ZrTiBi (I4/mmm) by r2SCAN -> calculated Eg 0.00 eV
CsNa2NbO4 (I-42m) by DD-RSH-CAM -> calculated Eg 7.46 eV
C8H12Cl2O4 (P21/c) by HSE06 -> calculated Eg 7.00 eV
Au4H4SeS3 (Cm) by optB88-vdW -> calculated Eg 1.87 eV
K2Li3FeO4 (P21/c) by HSE06 -> calculated Eg 4.61 eV
GdScV2O8 (I-4m2) by HSE06 -> calculated Eg 4.29 eV
AlBN2 (R3m), at 1.5 GPa by HSE06 -> calculated Eg 4.52 eV
YGaI2Cl2 (P-1), +2% biaxial strain in the (001) plane, other dimensions held by PBEsol -> calculated Eg 1.78 eV
Mg4ZnS3Se2 (Cm) by sX-LDA -> calculated Eg 3.10 eV
elemental selenium (C2/m), pressure: 8 GPa by SCAN+rVV10 (remark: doubtful) -> calculated Eg 0.00 eV [lab value: Se (hexagonal tellurium structure) at ambient pressure: band gap 1.8 eV (298 K)]
ScTiN (P3m1) by r2SCAN-L -> calculated Eg 0.00 eV
Mg5I2O12 (R-3) by r2SCAN -> calculated Eg 2.87 eV
zinc metagermanate ilmenite, ε_biax = +2.4% in the (0001) plane, all other strains zero by r2SCAN -> calculated Eg 2.71 eV
MoWO5 (Amm2) by GAM -> calculated Eg 0.00 eV
Sr3GaN3 (R3m) by HSE06 -> calculated Eg 1.93 eV
YMoN3 (Pna21) by DD-r2SCANH with spin-orbit coupling -> calculated Eg 1.98 eV
Co5In2Ni (R3m), at the lattice parameters of Co5Pd2Ni by r2SCAN -> calculated Eg 0.00 eV
Cu3Au3Nb2Te8 (R3m) by r2SCAN -> calculated Eg 1.10 eV
CaLa3Ni (C2/m) by r2SCAN -> calculated Eg 0.00 eV
Ac2UPuN4 (P2/m) by HSE06 -> calculated Eg 0.00 eV
Ba2FeSnO6 (P4/mmm) by r2SCAN+U -> calculated Eg 0.00 eV
GdCuO2 (R-3m) by HSE06 -> calculated Eg 3.89 eV
AgVF6 (C2/m) by GW (G0W0@r2SCAN) -> calculated Eg 2.10 eV
Ga2STe2 (R-3m), at the lattice parameters of Sb2STe2 by HSE06 -> calculated Eg 0.00 eV